Computed values

Q: What does r2SCAN give for Ba2CaWO6 (space group C2/m)?
A: The volume of the unit cell is 298.4 Å³ and the number of formula units Z is 2.

Task: estimate the LDA result for cubic PtIr₃Al₄ (space group Im3̄m).
Answer: conventional cell volume 213.6 Å³ and number of atoms in the cell 16

Task: estimate the r2SCAN+rVV10 result for trigonal InGeAsS (space group P3m1).
Answer: volume of the unit cell 100.9 Å³, number of atoms in the cell 4 and volume per atom 25.23 Å³

Q: What does MACE-MPA-0 (machine-learned potential) give for tetragonal CuPt (space group P4/mmm)?
A: The conventional cell volume (Z = 1) is 27.69 Å³.